Simulation summary

Task: estimate the r2SCAN meta-GGA result for monoclinic AlGa2ScO6 [C2/c].
Answer: vibrational entropy (50 K) 5 J/(mol K), vibrational entropy (100 K) 29 J/(mol K), vibrational entropy (200 K) 94 J/(mol K), vibrational entropy (298 K) 156 J/(mol K), vibrational entropy (600 K) 300 J/(mol K) and vibrational entropy (1000 K) 420 J/(mol K)

Q: What does r2SCAN+rVV10 give for monoclinic CoTeSe2 [P2_1/m]?
A: The vibrational entropy (50 K) is 24.8 J/(mol K), the vibrational entropy (100 K) is 60.0 J/(mol K), the vibrational entropy (200 K) is 115.2 J/(mol K), the vibrational entropy (298 K) is 152.0 J/(mol K), the vibrational entropy (600 K) is 220.0 J/(mol K) and the vibrational entropy (1000 K) is 270.4 J/(mol K).

Task: estimate the r2SCAN+rVV10 result for orthorhombic CaGeSe2 [Pmn2_1].
Answer: vibrational entropy (50 K) 21.2 J/(mol K), vibrational entropy (100 K) 60.8 J/(mol K), vibrational entropy (200 K) 118.8 J/(mol K), vibrational entropy (298 K) 156.4 J/(mol K), vibrational entropy (600 K) 224.8 J/(mol K) and vibrational entropy (1000 K) 275.2 J/(mol K)

Q: What does r2SCAN+rVV10 give for Ag2ZnSnTe4 [I-42m]?
A: The vibrational entropy (50 K) is 81.6 J/(mol K), the vibrational entropy (100 K) is 173.6 J/(mol K), the vibrational entropy (200 K) is 296.0 J/(mol K), the vibrational entropy (298 K) is 372.8 J/(mol K), the vibrational entropy (600 K) is 510.4 J/(mol K) and the vibrational entropy (1000 K) is 611.2 J/(mol K).

Q: What does r2SCAN+rVV10 give for monoclinic In4MnZnS8 [Cm]?
A: The vibrational entropy (50 K) is 60 J/(mol K), the vibrational entropy (100 K) is 158 J/(mol K), the vibrational entropy (200 K) is 329 J/(mol K), the vibrational entropy (298 K) is 451 J/(mol K), the vibrational entropy (600 K) is 683 J/(mol K) and the vibrational entropy (1000 K) is 858 J/(mol K).

Q: What does r2SCAN meta-GGA give for monoclinic RhLa2CaO6 [P2_1/c]?
A: The vibrational entropy (50 K) is 17 J/(mol K), the vibrational entropy (100 K) is 60 J/(mol K), the vibrational entropy (200 K) is 150 J/(mol K), the vibrational entropy (298 K) is 225 J/(mol K), the vibrational entropy (600 K) is 380 J/(mol K) and the vibrational entropy (1000 K) is 504 J/(mol K).

Q: What does r2SCAN meta-GGA give for tetragonal PdK2H4 [I4/mmm]?
A: The vibrational entropy (50 K) is 24.5 J/(mol K), the vibrational entropy (100 K) is 61.6 J/(mol K), the vibrational entropy (200 K) is 114.8 J/(mol K), the vibrational entropy (298 K) is 152.6 J/(mol K), the vibrational entropy (600 K) is 237.3 J/(mol K) and the vibrational entropy (1000 K) is 312.9 J/(mol K).

Q: What does r2SCAN meta-GGA give for rhombohedral SrC2O2N2 [R3c]?
A: The vibrational entropy (50 K) is 12.6 J/(mol K), the vibrational entropy (100 K) is 36.4 J/(mol K), the vibrational entropy (200 K) is 79.1 J/(mol K), the vibrational entropy (298 K) is 113.4 J/(mol K), the vibrational entropy (600 K) is 195.3 J/(mol K) and the vibrational entropy (1000 K) is 270.9 J/(mol K).

Task: estimate the r2SCAN meta-GGA result for monoclinic Nb2Sr2O7 [C2/m].
Answer: vibrational entropy (50 K) 28 J/(mol K), vibrational entropy (100 K) 80 J/(mol K), vibrational entropy (200 K) 180 J/(mol K), vibrational entropy (298 K) 260 J/(mol K), vibrational entropy (600 K) 425 J/(mol K) and vibrational entropy (1000 K) 559 J/(mol K)
In experiments on Nb2Sr2O7 (Cmc21), the standard entropy is 232.37 J/(mol K) (298.15 K, low-temperature heat capacity).

Q: What does r2SCAN+rVV10 give for WMo3Se2S6 [P-6m2]?
A: The vibrational entropy (50 K) is 17 J/(mol K), the vibrational entropy (100 K) is 66 J/(mol K), the vibrational entropy (200 K) is 181 J/(mol K), the vibrational entropy (298 K) is 277 J/(mol K), the vibrational entropy (600 K) is 469 J/(mol K) and the vibrational entropy (1000 K) is 618 J/(mol K).

Q: What does r2SCAN meta-GGA give for cubic Y4C3 [I-43d]?
A: The vibrational entropy (50 K) is 14.7 J/(mol K), the vibrational entropy (100 K) is 53.2 J/(mol K), the vibrational entropy (200 K) is 124.6 J/(mol K), the vibrational entropy (298 K) is 180.6 J/(mol K), the vibrational entropy (600 K) is 291.9 J/(mol K) and the vibrational entropy (1000 K) is 378.7 J/(mol K).

Task: estimate the r2SCAN meta-GGA result for monoclinic PdNa2P2O7 [C2/c].
Answer: vibrational entropy (50 K) 17 J/(mol K), vibrational entropy (100 K) 59 J/(mol K), vibrational entropy (200 K) 146 J/(mol K), vibrational entropy (298 K) 220 J/(mol K), vibrational entropy (600 K) 384 J/(mol K) and vibrational entropy (1000 K) 523 J/(mol K)

Task: estimate the r2SCAN meta-GGA result for orthorhombic Pd3Rb2S4 [Fmmm].
Answer: vibrational entropy (50 K) 56.7 J/(mol K), vibrational entropy (100 K) 131.4 J/(mol K), vibrational entropy (200 K) 246.6 J/(mol K), vibrational entropy (298 K) 326.7 J/(mol K), vibrational entropy (600 K) 477.9 J/(mol K) and vibrational entropy (1000 K) 590.4 J/(mol K)

Q: What does r2SCAN+rVV10 give for CrPSeS3 [C2/m]?
A: The vibrational entropy (50 K) is 12.6 J/(mol K), the vibrational entropy (100 K) is 43.8 J/(mol K), the vibrational entropy (200 K) is 105.6 J/(mol K), the vibrational entropy (298 K) is 153.6 J/(mol K), the vibrational entropy (600 K) is 249.6 J/(mol K) and the vibrational entropy (1000 K) is 324.0 J/(mol K).

Task: estimate the r2SCAN meta-GGA result for monoclinic La2Te4O11 [C2/c].
Answer: vibrational entropy (50 K) 44 J/(mol K), vibrational entropy (100 K) 134 J/(mol K), vibrational entropy (200 K) 296 J/(mol K), vibrational entropy (298 K) 422 J/(mol K), vibrational entropy (600 K) 682 J/(mol K) and vibrational entropy (1000 K) 889 J/(mol K)

Q: What does r2SCAN meta-GGA give for hexagonal Ga3Tb [P6_3/mmc]?
A: The vibrational entropy (50 K) is 17.6 J/(mol K), the vibrational entropy (100 K) is 57.2 J/(mol K), the vibrational entropy (200 K) is 115.6 J/(mol K), the vibrational entropy (298 K) is 153.6 J/(mol K), the vibrational entropy (600 K) is 222.0 J/(mol K) and the vibrational entropy (1000 K) is 272.4 J/(mol K).

Task: estimate the r2SCAN+rVV10 result for CsEuAsS3 [P21/c].
Answer: vibrational entropy (50 K) 44.4 J/(mol K), vibrational entropy (100 K) 101.4 J/(mol K), vibrational entropy (200 K) 183.0 J/(mol K), vibrational entropy (298 K) 237.6 J/(mol K), vibrational entropy (600 K) 338.4 J/(mol K) and vibrational entropy (1000 K) 414.0 J/(mol K)

Q: What does r2SCAN meta-GGA give for Ni7Si [Fm-3m]?
A: The vibrational entropy (50 K) is 8.0 J/(mol K), the vibrational entropy (100 K) is 47.2 J/(mol K), the vibrational entropy (200 K) is 138.4 J/(mol K), the vibrational entropy (298 K) is 207.2 J/(mol K), the vibrational entropy (600 K) is 339.2 J/(mol K) and the vibrational entropy (1000 K) is 439.2 J/(mol K).

Task: estimate the r2SCAN meta-GGA result for CdThMo3O12 [P63/m].
Answer: vibrational entropy (50 K) 41 J/(mol K), vibrational entropy (100 K) 124 J/(mol K), vibrational entropy (200 K) 275 J/(mol K), vibrational entropy (298 K) 393 J/(mol K), vibrational entropy (600 K) 643 J/(mol K) and vibrational entropy (1000 K) 847 J/(mol K)

Task: estimate the r2SCAN meta-GGA result for rhombohedral Ir2BaO6 [R3].
Answer: vibrational entropy (50 K) 18.9 J/(mol K), vibrational entropy (100 K) 54.9 J/(mol K), vibrational entropy (200 K) 126.0 J/(mol K), vibrational entropy (298 K) 188.1 J/(mol K), vibrational entropy (600 K) 322.2 J/(mol K) and vibrational entropy (1000 K) 432.0 J/(mol K)

Task: estimate the r2SCAN meta-GGA result for BaRuO4 [P21/c].
Answer: vibrational entropy (50 K) 24.6 J/(mol K), vibrational entropy (100 K) 64.2 J/(mol K), vibrational entropy (200 K) 126.6 J/(mol K), vibrational entropy (298 K) 171.6 J/(mol K), vibrational entropy (600 K) 262.8 J/(mol K) and vibrational entropy (1000 K) 336.0 J/(mol K)

Q: What does r2SCAN+rVV10 give for Tl6SCl4 [P4/mnc]?
A: The vibrational entropy (50 K) is 161 J/(mol K), the vibrational entropy (100 K) is 308 J/(mol K), the vibrational entropy (200 K) is 484 J/(mol K), the vibrational entropy (298 K) is 591 J/(mol K), the vibrational entropy (600 K) is 780 J/(mol K) and the vibrational entropy (1000 K) is 920 J/(mol K).
In experiments on Tl6SCl4 (phase not stated), the standard entropy is 599 J/(mol K) (298 K, EMF).

Q: What does r2SCAN meta-GGA give for monoclinic Na2ZnPO5H [P2_1/c]?
A: The vibrational entropy (50 K) is 16 J/(mol K), the vibrational entropy (100 K) is 56 J/(mol K), the vibrational entropy (200 K) is 133 J/(mol K), the vibrational entropy (298 K) is 194 J/(mol K), the vibrational entropy (600 K) is 329 J/(mol K) and the vibrational entropy (1000 K) is 443 J/(mol K).

Task: estimate the r2SCAN meta-GGA result for monoclinic GaSO4F [C2/c].
Answer: vibrational entropy (50 K) 6.3 J/(mol K), vibrational entropy (100 K) 27.3 J/(mol K), vibrational entropy (200 K) 74.9 J/(mol K), vibrational entropy (298 K) 115.5 J/(mol K), vibrational entropy (600 K) 210.0 J/(mol K) and vibrational entropy (1000 K) 290.5 J/(mol K)